Simulation summary

- AgCuSb$_{2}$Se$_{4}$ (space group P2$_{1}$/m, No. 11): r2SCAN net magnetic moment per f.u. 0.00 Bohr magnetons
- Ca$_{2}$ScAlO$_{5}$ (space group Ima2, No. 46): PBE net magnetic moment per f.u. 0.00 Bohr magnetons
- HfV$_{4}$O$_{12}$ (space group R3c, No. 161): HSE06 net magnetic moment per f.u. 0.00 Bohr magnetons
- BaCo$_{2}$N$_{2}$ (space group P$\bar{3}$m1, No. 164): r2SCAN net magnetic moment per f.u. 0.00 Bohr magnetons